Simulation summary

## CaCl2·6H2O in P321, positive charge carriers (holes)
r²SCAN+SOC results
S at carrier concentration 1e+18 cm⁻³ and T = 300 K: 698 μV K⁻¹
S at carrier concentration 1e+19 cm⁻³ and T = 300 K: 500 μV K⁻¹
S at carrier concentration 1e+20 cm⁻³ and T = 300 K: 304 μV K⁻¹
S at carrier concentration 1e+21 cm⁻³ and T = 300 K: 123 μV K⁻¹

## In3MgSr in I-4m2, (001) face, a half layer of Sr termination above In
r2SCAN results
surface formation energy: 0.81 J/m^2

## GaBP2 in R3m
PBEsol results
remark: doubtful: the gap is so narrow that the bands may be inverted
mh* (harmonic average over directions): 0.272 m_0

## In5N3Sb2 in R-3m, on the lattice of In5N3As2
PBEsol results
lowest zone-center optical phonon frequency (negative if imaginary): 50.21 cm⁻¹

## olivine Mn2GeS4, (121) face, S termination above 2 S
r2SCAN results
surface formation energy: 0.49 J/m^2

## Cs2GeTe3O12 in R-3m
r2SCAN results
crystallographic density Dx: 5.95 g/cc
energy above the convex hull of competing phases: -68 meV per atom
E_coh per atom: 3.99 eV per atom

## Ag2Y3Si4 in C2/m, neutral point defect V_Ag, 27-atom supercell, elemental reference states
r²SCAN+SOC results
remark: doubtful: it includes the strain energy of another functional's geometry
energy of formation: 0.80 eV

## PbGa2Br4 in Cmmm
r²SCAN+SOC results
r2SCAN gap with SOC: 1.13 eV